First-principles data

CeAu2Si2 (I4/mmm, #139) | LDA | unit cell volume (Z = 2): 182.2 Å³